NaIrSeS [P3m1]
functional: r²SCAN
density: 7.03 g/cm³
cohesive energy: 4.21 eV/atom

As8S14 [P-1]
functional: r²SCAN+D4
density: 3.20 g/cm³
energy above competing phases: 86 meV/atom

K3SbTe3 [P213]
functional: HSE
theoretical band gap: 2.40 eV

alpha′-Ag3In [Pm-3m], at 2.5 GPa
functional: PET-OMAD-S (machine-learned potential)
longitudinal speed of sound in a polycrystal: 3.567 km/s
transverse speed of sound in a polycrystal: 1.497 km/s
elastic Debye temperature: 195.0 K

Eu4B2O9 [P-1]
functional: r²SCAN
volume: 13.3 Å³/atom

TaSe2, 2D sheet, two layers, turned 180°, Se over Se
functional: LDA
density of states within about 0.2 eV of the Fermi level: 0.817 states/eV per atom

LiBeGe [P4/nmm]
functional: r²SCAN
energy of formation: -0.12 eV/atom

TaBiO4 [C2/c]
functional: HSE
theoretical band gap: 4.29 eV
observed: TaBiO4 (phase not stated): band gap 2.7 eV

Cu2SrGeSe4 [Ama2]
functional: r²SCAN+rVV10, averaged at 300 K
mean hole mass: 1.04 mₑ

Al2MgS4 [Fd-3m]
functional: GGA-PBE
hole mass (harmonic mean over directions): 0.836 m_e

WUO4 [P2/c]
functional: r²SCAN
density: 10.50 g/cm³
cohesive energy: 6.82 eV/atom

AgScTe2 [P-421m]
functional: r²SCAN
net moment: 0.00 μB/atom

BaNa2S2 [P-3m1]
functional: r²SCAN
density: 3.04 g/cm³
energy above competing phases: 5 meV/atom
cohesive energy: 3.75 eV/atom

NbHf2C2N [P3m1], on the lattice of Hf2ZrC2N
functional: r²SCAN
resistivity times mean free path, ρλ (along c): 31.07 10⁻¹⁶ Ω m²

PdLi2P [F-43m]
functional: isotropic Eliashberg theory in r²SCAN
superconducting temperature by isotropic Eliashberg theory: 6.2 K

Ga2PSb [R-3m], on the lattice of In2PSb
functional: GGA-PBE
density of states within about 0.2 eV of the Fermi level: 0.542 states/eV per atom
mean Fermi velocity: 7.715 10⁵ m/s

Tc2O7 [Pbca]
functional: r²SCAN+rVV10
theoretical Kane energy of the transition across the least direct gap: 0.77 eV

Cu3Au-type Cu3Pt, +1.5% biaxial strain in the (111) plane, other dimensions held
functional: GGA-PBEsol
remark: doubtful
phonon-limited resistivity at 300 K: 3.6 μΩ cm
observed: unstrained Cu3Pt (Pm-3m): resistivity 2.7 μΩ cm (298 K, ordered, phonon part only)

Au(AsF6)F2 [P-1]
functional: r²SCAN+rVV10
density: 5.21 g/cm³
energy above competing phases: 22 meV/atom
cohesive energy: 3.18 eV/atom

Cs2NaInF6 [Fm-3m]
functional: PET-OMAD-S (machine-learned potential)
bulk modulus: 37 GPa

BaNaH3 [Imma]
functional: r²SCAN
energy of formation: -0.47 eV/atom

Pb2Ir9La2B4 [P6/mmm]
functional: r²SCAN
bulk modulus: 173 GPa

Rh2RuFe3 [P-3m1]
functional: r²SCAN
density: 9.76 g/cm³
energy above competing phases: 24 meV/atom
cohesive energy: 5.35 eV/atom
states at Fermi level: 0.23 per eV per atom

Tl7Pd3 [P63mc]
functional: a learned potential, Reuss's bound at 300 K, on a structure that the potential relaxed and DFT didn't
Reuss bulk modulus at 300 K by a learned potential: 65.7 GPa